Computed values

Calculations on the barium niobium oxide Ba₄Nb₂O₉ [No. 176] with DFT-r2SCAN yield a unit cell volume of 531.6 Å³ and a number of formula units Z of 2.

With PET-MAD-S 1.6 (machine-learned potential), we obtain for Al5InP2As3Sb [Cm] a unit cell volume (24 atoms) of 574.4 Å³.

Calculations on SnGe₂N₄ [No. 74] with DFT (LDA) yield a unit cell volume of 298.8 Å³ and a number of formula units Z of 4.

With PET-OMat-S (machine-learned potential), we obtain for lead disulfide (PbS₂) [No. 58] a unit cell volume of 172.9 Å³ and a number of atoms in the cell of 6.

Calculations on the ruthenium silver gold oxide RuAgAuO₅ [No. 44] with MACE-MPA-0+D3(BJ) (machine-learned potential) yield a unit cell volume (Z = 2) of 235.9 Å³.

With DFT-HSE06, we obtain for SrLi2O2 [I41/amd] a unit cell volume (Z = 4) of 272.7 Å³ and a volume per atom of 13.63 Å³.

Calculations on the lithium sodium mercury fluoride LiNaHgF₆ [No. 149] with DFT-r2SCAN yield a unit cell volume of 113.3 Å³ and a number of formula units Z of 1.

With DFT-r2SCAN, we obtain for HoP₃O₉ [No. 9] a unit cell volume of 758.2 Å³ and a number of atoms in the cell of 52.

With PBE0, we obtain for the vanadium germanide V₅Ge₃ [No. 140] a unit cell volume (32 atoms) of 455.0 Å³.

Calculations on RbMg(CO₃)F [No. 188] with DFT-HSE06 yield a unit cell volume of 196.8 Å³ and a number of formula units Z of 2.

With DFT-PBE, we obtain for the tantalum cobalt arsenide TaCo₂As [No. 141] a unit cell volume (32 atoms) of 431.4 Å³.

Calculations on the titanium iridium silicide Ti₂IrSi₅ [No. 21] with rSCAN yield a unit cell volume of 219.2 Å³ and a number of atoms in the cell of 16.

With DFT-r2SCAN, we obtain for the nickel thorium telluride NiTh₂Te₆ [No. 6] a unit cell volume (9 atoms) of 279.8 Å³.

Calculations on Y5Ge4 [C2/m] with MACE-MPA-0 (machine-learned potential) yield a unit cell volume of 432.7 Å³ and a number of formula units Z of 2.

Calculations on Ti3InN [Pm-3m] with MACE-MPA-0 (machine-learned potential) yield a unit cell volume (Z = 1) of 74.65 Å³.

Calculations on the hafnium tin sulfide HfSnS₂ [No. 166] with DFT-r2SCAN yield a unit cell volume (hexagonal axes, Z = 3) of 285.5 Å³.

With r2SCAN+D3(BJ), we obtain for 1T-titanium(IV) selenide [No. 164] a unit cell volume (Z = 1) of 65.32 Å³.

Calculations on AlSCl [P3m1] with PET-OMAD-S+D3(BJ) (machine-learned potential) yield a unit cell volume of 66.02 Å³ and a number of atoms in the cell of 3.

With MACE-MPA-0 (machine-learned potential), we obtain for HfNbCN [No. 187] a unit cell volume of 54.40 Å³ and a number of atoms in the cell of 4.

Calculations on double perovskite barium indium niobate with DFT-r2SCAN yield a unit cell volume of 573.6 Å³ and a number of atoms in the cell of 40.

With MACE-MPA-0 (machine-learned potential), we obtain for InGa₅NPBi₄ [No. 25] a unit cell volume (Z = 1) of 320.9 Å³.

Calculations on Bi2Te3 [Pnma] with r2SCAN+D3(BJ) yield a unit cell volume (Z = 4) of 702.4 Å³ and a volume per atom of 35.12 Å³.

Calculations on intermetallic HfTaPt₄ [No. 65] with DFT-r2SCAN yield a unit cell volume of 199.4 Å³ and a number of atoms in the cell of 12.

Calculations on intermetallic MgRuGa [No. 63] with DFT-r2SCAN yield a unit cell volume (Z = 4) of 188.4 Å³ and a volume per atom of 15.70 Å³.

With DFT-r2SCAN, we obtain for the copper platinum ruthenium oxide Cu₂PtRuO₅ [No. 10] a unit cell volume (18 atoms) of 203.0 Å³.

With DFT-HSE06, we obtain for the vanadium selenide V₃Se [No. 223] a unit cell volume (8 atoms) of 101.4 Å³ and a volume per atom of 12.68 Å³.

Calculations on the thallium vanadium oxide TlV₃O₈ [No. 13] with r2SCAN+rVV10 yield a unit cell volume (Z = 2) of 365.0 Å³ and a volume per atom of 15.21 Å³.

With DFT-PBEsol, we obtain for intermetallic SrAu₂Sn₂ [No. 139] a unit cell volume (Z = 2) of 248.0 Å³.

With DFT-r2SCAN, we obtain for RbIrSe2 [R3m] a unit cell volume (hexagonal axes) of 291.5 Å³ and a number of formula units Z of 3.

Calculations on intermetallic MnFeNi₁₀ [No. 12] with MACE-MPA-0 (machine-learned potential) yield a unit cell volume of 268.0 Å³ and a number of atoms in the cell of 24.

With PET-MAD-S 1.6 (machine-learned potential), we obtain for LaAl2Si2 [P-3m1] a unit cell volume of 109.4 Å³ and a number of atoms in the cell of 5.

With DFT-r2SCAN, we obtain for LuScSi₂O₇ [No. 5] a unit cell volume (Z = 2) of 263.4 Å³.